Calculated properties

trigonal Hf<sub>6</sub>N in No. 163 was studied in DFT (r2SCAN), where its N(E<sub>F</sub>) including spin-orbit coupling equals 0.68 per eV per atom and its E<sub>coh</sub> with spin-orbit coupling equals 6.46 eV/atom. monoclinic CoWB in No. 11 was studied in DFT (r2SCAN), where its N(E<sub>F</sub>) including spin-orbit coupling equals 0.45 per eV per atom and its E<sub>coh</sub> with spin-orbit coupling equals 6.45 eV/atom. orthorhombic Au<sub>3</sub>MoV<sub>12</sub> in No. 47 was studied in DFT (r2SCAN), where its N(E<sub>F</sub>) including spin-orbit coupling equals 1.09 per eV per atom. Within DFT (r2SCAN), hexagonal ZnAuBa<sub>2</sub>Ge<sub>2</sub> in No. 187 is found to have a N(E<sub>F</sub>) including spin-orbit coupling of 0.54 per eV per atom. orthorhombic Sn<sub>2</sub>La<sub>5</sub>Te<sub>2</sub> in No. 64 was studied in r²SCAN+rVV10, where its N(E<sub>F</sub>) including spin-orbit coupling equals 0.74 per eV per atom. Within DFT (r2SCAN), orthorhombic AuPd<sub>5</sub>Y<sub>6</sub> in No. 71 is found to have a N(E<sub>F</sub>) including spin-orbit coupling of 0.63 per eV per atom. tetragonal IrNi<sub>9</sub>Co<sub>2</sub> in No. 123 was studied in DFT (r2SCAN), where its N(E<sub>F</sub>) including spin-orbit coupling equals 1.14 per eV per atom and its E<sub>coh</sub> with spin-orbit coupling equals 4.71 eV/atom. Within DFT (r2SCAN), rhombohedral Ir<sub>3</sub>NpCa<sub>2</sub> in No. 166 is found to have a N(E<sub>F</sub>) including spin-orbit coupling of 0.74 per eV per atom. orthorhombic CrInAuTe<sub>3</sub> in No. 63 was studied in r²SCAN+rVV10, where its N(E<sub>F</sub>) including spin-orbit coupling equals 0.36 per eV per atom. orthorhombic Ir<sub>3</sub>Ni<sub>2</sub>V<sub>3</sub> in No. 71 was studied in DFT (r2SCAN), where its N(E<sub>F</sub>) including spin-orbit coupling equals 0.87 per eV per atom and its E<sub>coh</sub> with spin-orbit coupling equals 5.67 eV/atom. orthorhombic BiAsSe in No. 62 was studied in r²SCAN+rVV10, where its N(E<sub>F</sub>) including spin-orbit coupling equals 0.03 per eV per atom. tetragonal Sn<sub>3</sub>GaNi<sub>4</sub>La<sub>2</sub> in No. 115 was studied in DFT (r2SCAN), where its N(E<sub>F</sub>) including spin-orbit coupling equals 0.70 per eV per atom. Within DFT (r2SCAN), orthorhombic PtZr<sub>2</sub>Sc in No. 71 is found to have a N(E<sub>F</sub>) including spin-orbit coupling of 0.61 per eV per atom and an E<sub>coh</sub> with spin-orbit coupling of 5.68 eV/atom. Within DFT (r2SCAN), monoclinic PtFe<sub>3</sub>Mo<sub>6</sub>N<sub>2</sub> in No. 4 is found to have a N(E<sub>F</sub>) including spin-orbit coupling of 0.55 per eV per atom. Within DFT (r2SCAN), tetragonal PuCs<sub>4</sub>F<sub>10</sub> in No. 87 is found to have a N(E<sub>F</sub>) including spin-orbit coupling of 0.57 per eV per atom. Within DFT (r2SCAN), Ac2Al2Ge in Cmcm is found to have a N(E<sub>F</sub>) including spin-orbit coupling of 0.46 per eV per atom. Within DFT (r2SCAN), triclinic PdIr<sub>4</sub>B<sub>4</sub> in No. 2 is found to have a N(E<sub>F</sub>) including spin-orbit coupling of 0.34 per eV per atom. tetragonal RuAcAsH in No. 129 was studied in DFT (r2SCAN), where its N(E<sub>F</sub>) including spin-orbit coupling equals 0.44 per eV per atom. hexagonal In<sub>3</sub>IrSr<sub>3</sub>Ge<sub>2</sub> in No. 189 was studied in DFT (r2SCAN), where its N(E<sub>F</sub>) including spin-orbit coupling equals 0.68 per eV per atom. Cu3AlTe4 in I-42m was studied in r²SCAN+rVV10, where its N(E<sub>F</sub>) including spin-orbit coupling equals 0.56 per eV per atom. orthorhombic Pt<sub>10</sub>CaSr in No. 47 was studied in DFT (r2SCAN), where its N(E<sub>F</sub>) including spin-orbit coupling equals 0.52 per eV per atom. Ca2NiPtO6 in P21/c was studied in r²SCAN+U, where its N(E<sub>F</sub>) including spin-orbit coupling equals 0.33 per eV per atom. Within DFT (r2SCAN), tetragonal CuTh<sub>2</sub>C<sub>2</sub> in No. 139 is found to have a N(E<sub>F</sub>) including spin-orbit coupling of 0.40 per eV per atom. PdCu4Sb in F-43m was studied in DFT (r2SCAN), where its N(E<sub>F</sub>) including spin-orbit coupling equals 0.37 per eV per atom. monoclinic Pd<sub>8</sub>ScSb<sub>2</sub> in No. 12 was studied in DFT (r2SCAN), where its N(E<sub>F</sub>) including spin-orbit coupling equals 0.37 per eV per atom. rhombohedral Zn<sub>3</sub>AuMg<sub>2</sub> in No. 166 was studied in DFT (r2SCAN), where its N(E<sub>F</sub>) including spin-orbit coupling equals 0.22 per eV per atom. cubic InPtV<sub>6</sub> in No. 200 was studied in DFT (r2SCAN), where its N(E<sub>F</sub>) including spin-orbit coupling equals 0.97 per eV per atom. Within DFT (r2SCAN), monoclinic Au<sub>5</sub>Ag<sub>4</sub>Pt<sub>2</sub> in No. 12 is found to have a N(E<sub>F</sub>) including spin-orbit coupling of 0.34 per eV per atom. triclinic Cu<sub>2</sub>TlK<sub>2</sub>Cl<sub>6</sub> in No. 2 was studied in r²SCAN+rVV10, where its N(E<sub>F</sub>) including spin-orbit coupling equals 0.43 per eV per atom. Cu5SnGe in P4/mmm was studied in DFT (r2SCAN), where its N(E<sub>F</sub>) including spin-orbit coupling equals 0.28 per eV per atom. tetragonal ZnPt<sub>12</sub>Co<sub>3</sub> in No. 123 was studied in DFT (r2SCAN), where its N(E<sub>F</sub>) including spin-orbit coupling equals 0.81 per eV per atom and its E<sub>coh</sub> with spin-orbit coupling equals 5.00 eV/atom. Hf2PS in R3m was studied in DFT (r2SCAN), where its N(E<sub>F</sub>) including spin-orbit coupling equals 0.57 per eV per atom and its E<sub>coh</sub> with spin-orbit coupling equals 5.99 eV/atom.